DFT results

WAlB MAB phase by r²SCAN => EPC constant λ 0.250, conduction-electron mean free path at 300 K 12.53 nm